Within r²SCAN, Sn13Zr20 (space group P2/m, No. 10) is found to have an energy above hull (E_hull) of 3 meV/atom, a cohesion energy of 5.37 eV/atom, a total DOS at the Fermi energy of 0.53 per eV per atom, a bare Sommerfeld coefficient of 41.2 mJ/(mol K²), a density ρ of 7.45 g/cm^3 and a DFT+SOC formation energy of -0.637 eV/atom.
InPd2BaSb (space group P4/nmm, No. 129) was studied in r²SCAN, where its energy above hull (E_hull) equals 49 meV/atom, its cohesion energy equals 3.84 eV/atom, its total DOS at the Fermi energy equals 0.73 per eV per atom, its bare Sommerfeld coefficient equals 8.60 mJ/(mol K²), its density ρ equals 7.95 g/cm^3 and its DFT+SOC formation energy equals -0.802 eV/atom.
Pt5Pd4Ge4 (space group I4/m, No. 87) was studied in r²SCAN, where its energy above hull (E_hull) equals 94 meV/atom, its cohesion energy equals 5.01 eV/atom, its total DOS at the Fermi energy equals 0.37 per eV per atom, its bare Sommerfeld coefficient equals 11.4 mJ/(mol K²), its density ρ equals 14.28 g/cm^3 and its DFT+SOC formation energy equals -0.339 eV/atom.
Within r²SCAN, Nb2Si (space group I4/mcm, No. 140) is found to have an energy above hull (E_hull) of 25 meV/atom, a cohesion energy of 6.47 eV/atom, a total DOS at the Fermi energy of 0.60 per eV per atom, a bare Sommerfeld coefficient of 4.20 mJ/(mol K²) and a density ρ of 7.26 g/cm^3.